With r2SCAN meta-GGA, we obtain for LiAcVN3 in Cmcm a conventional cell volume (Z = 4) of 295.2 Å³. With DFT (PBE), we obtain for CsKO in F-43m a conventional cell volume of 327.6 Å³, a number of atoms in the cell of 12 and a volume per atom of 27.30 Å³. Calculations on InCoCu2Sn8 in I4/mmm with HSE12s yield a conventional cell volume (24 atoms) of 564.6 Å³. Calculations on trigonal lithium hexafluorotitanate in No. 162 with PET-MAD-S 1.6 (machine-learned potential) yield a conventional cell volume (Z = 1) of 90.25 Å³. Calculations on tetragonal CuZrAs₂ in No. 129 with DFT (PBE) yield a conventional cell volume (Z = 2) of 137.3 Å³. With WC, we obtain for tetragonal TiBaN₂ in No. 129 a conventional cell volume (Z = 2) of 125.4 Å³. With r2SCAN meta-GGA, we obtain for tetragonal ZnAgCs₂F₆ in No. 136 a conventional cell volume of 332.2 Å³, a number of atoms in the cell of 20 and a volume per atom of 16.61 Å³. With SevenNet-0+D3(BJ) (machine-learned potential), we obtain for trigonal Al₄Se₃S in No. 156 a conventional cell volume (8 atoms) of 192.1 Å³ and a volume per atom of 24.02 Å³. Calculations on tetragonal diuranium trioxide in No. 115 with r2SCAN meta-GGA yield a conventional cell volume (5 atoms) of 72.65 Å³ and a volume per atom of 14.53 Å³. Calculations on monoclinic Cd₂Mg₂Se₃Te in No. 5 with r2SCAN meta-GGA yield a conventional cell volume of 465.5 Å³ and a number of formula units Z of 2. With vdW-DF3-opt2, we obtain for orthorhombic Cu₂LiKBr₄ in No. 23 a conventional cell volume (16 atoms) of 423.7 Å³ and a volume per atom of 26.48 Å³. Calculations on orthorhombic Ti₂SrCaO₆ in No. 25 with DFT (PBE) yield a conventional cell volume of 122.7 Å³ and a number of formula units Z of 1. Calculations on rhombohedral Al₇As₄Sb₃ in No. 146 with rVV10 yield a conventional cell volume (hexagonal axes) of 1112 Å³ and a number of formula units Z of 3. With DFT (PBEsol), we obtain for orthorhombic Ga₃In₂N₂As₃ in No. 44 a conventional cell volume (20 atoms) of 387.4 Å³. Calculations on tetragonal CuCs₅O₂Te in No. 123 with PET-OMat-S (machine-learned potential) yield a conventional cell volume (9 atoms) of 352.7 Å³. With r²SCAN+D3(BJ), we obtain for hexagonal Ga₂CuAgO₄ in No. 187 a conventional cell volume of 91.70 Å³ and a number of atoms in the cell of 8. Calculations on monoclinic Cd₄Se₃Te in No. 8 with Stillinger-Weber (force field) yield a conventional cell volume of 466.8 Å³ and a number of formula units Z of 2. Calculations on cubic ZnCuTiMg in No. 216 with DFT (PBEsol) yield a conventional cell volume of 237.2 Å³ and a number of atoms in the cell of 16. With DFT (PBEsol), we obtain for cubic Sn₂Rh in No. 225 a conventional cell volume (Z = 4) of 252.4 Å³. With r2SCAN meta-GGA, we obtain for tetragonal Ba₅As₂OTe in No. 123 a conventional cell volume (9 atoms) of 326.5 Å³ and a volume per atom of 36.28 Å³. Calculations on LaRhI in P-3m1 with r2SCAN meta-GGA yield a conventional cell volume (6 atoms) of 196.0 Å³ and a volume per atom of 32.67 Å³. With PET-OMAD-S (machine-learned potential), we obtain for monoclinic InLuSi₂O₇ in No. 5 a conventional cell volume (22 atoms) of 272.0 Å³ and a volume per atom of 12.37 Å³. With DFT (PBEsol), we obtain for orthorhombic Ti₆Sc₂As₃P in No. 38 a conventional cell volume of 385.5 Å³, a number of atoms in the cell of 24 and a volume per atom of 16.06 Å³. With TM, we obtain for Si2GeSn in R-3m a conventional cell volume (hexagonal axes, 24 atoms) of 571.7 Å³.